First-principles data

With r2SCAN, we obtain for Nd2SnI2 (R-3m) (remark: 4f moments left out) a magnetic moment of 0.00 μB/atom.

Calculations on Ba₂ZnHgO₄ (P2/m) (periodic 1/1 multilayer) with PBEsol yield a formation enthalpy of -1.83 eV/atom.

Calculations on Sc2MgAu (P4/mmm) with r2SCAN yield a formation enthalpy of -0.47 eV/atom.

Calculations on Sb on the Te site in sulvanite-type Cu₃VTe₄ (under the most favorable growth conditions for the defect) with r2SCAN+rVV10 with HSE06 band edges yield a formation energy with the Fermi level at midgap of 0.98 eV.

Calculations on NbMoMn4InSn (P4/mmm) (double counting: fixed, bands: r2scan, kelvin: 600) with r2SCAN+DMFT at 600 K with a fixed double counting, paramagnetic yield a gap in the paramagnetic DMFT spectral function of 0.0 eV.

Calculations on a neutral S vacancy (next to 3 Be and 1 Zn) in Be2Zn3S3Se2 (R3m) (40-atom cell, from the pure elements) with r2SCAN+rVV10 (remark: doubtful: it includes the strain energy of another functional's geometry) yield a formation energy E_f of 4.88 eV.

Calculations on SrIrO₃ (C2/c) with r2SCAN (remark: elastically unstable) yield a C46 of 14.0 GPa.

With r2SCAN, we obtain for SrAgZn11 (C2/m) a mean atomic volume of 16.3 Å³/atom.

Calculations on Na(110) in contact with BeAl₂O₄(100) with r2SCAN+rVV10 yield an interface distance d_int of 1.43 Å.

With r2SCAN, we obtain for Np₂MnIr₃ (R-3m) a N_6d(E_F) of Np in states/(eV·Np atom) of 0.47, a N_5f(E_F) of Np in states/(eV·Np atom) of 0.92, a N_3d(E_F) of Mn in states/(eV·Mn atom) of 0.46 and a N_5d(E_F) of Ir in states/(eV·Ir atom) of 0.58.

Calculations on CsSCN (Pnma) with r2SCAN+rVV10 shifted to the HSE06 gap yield a zero-frequency electronic refractive index of 1.78, a high-frequency relative permittivity of 3.16, an index of refraction at 589 nm of 1.82, a long-wavelength birefringence of 0.267, an optical birefringence at 589 nm of 0.298 and an Abbe number V_d of 28.

Calculations on Ce₄UO₈S₂ (R-3m) with r2SCAN+rVV10 yield an E_above_hull of 72 meV per atom, an E_coh of 6.89 eV/atom, a density of 6.84 g cm⁻³ and a DFT+SOC formation energy of -3.416 eV/atom.